Calculated properties

Ti4AgCu in P4/mmm by CHGNet 0.3.0 (machine-learned potential) (remark: doubtful: it relaxed to a cell whose proportions differ from the given one's by over 8%) -> unit-cell volume (Z = 1) 98.38 Å³
CdCuGaS3 in Cm by PET-OMAD-S (machine-learned potential) -> unit-cell volume 242.6 Å³, number of atoms in the cell 12, volume per atom 20.22 Å³
Cu3InPd2Zn4 in P4/mmm by r2SCAN -> volume of the conventional unit cell 137.9 Å³, number of atoms in the cell 10
FeMnOS in R3m by PBEsol -> conventional cell volume (hexagonal axes) 140.8 Å³, number of atoms in the cell 12
Co2GaU2 in P4/mbm by PBEsol -> volume of the conventional unit cell (10 atoms) 162.9 Å³, volume per atom 16.29 Å³
CsCl-type MgSc by TPSS -> unit cell volume 45.97 Å³, number of atoms in the cell 2
B8ScV3 in P6/mmm by PET-OMat-S (machine-learned potential) -> volume of the conventional unit cell (12 atoms) 100.1 Å³
RbKLiAs in P21/m by PBEsol -> unit cell volume (8 atoms) 250.0 Å³, volume per atom 31.24 Å³
AsBiLaMn in I4/mmm by PBEsol -> unit cell volume 373.5 Å³, number of atoms in the cell 16
CsCoC4O4 in I-4 by r2SCAN -> volume of the conventional unit cell 368.3 Å³, number of atoms in the cell 20
Pt2SSe in P-4m2 by HSE06 -> volume of the conventional unit cell (4 atoms) 80.20 Å³
AgS2Y in P3m1 by r2SCAN -> unit-cell volume 93.44 Å³, number of atoms in the cell 4
elpasolite F6K2NaSc by PBEsol -> cell volume 605.7 Å³, number of atoms in the cell 40
IrCoAl2 in P4/mmm by r2SCAN -> volume of the unit cell 49.73 Å³, number of formula units Z 1
B4FeSc in Cmmm by r2SCAN -> cell volume V 205.4 Å³, number of formula units Z 4
GeLa2Si in Pmn2_1 by SevenNet-l3i5 (machine-learned potential) -> volume of the conventional unit cell 212.2 Å³, number of atoms in the cell 8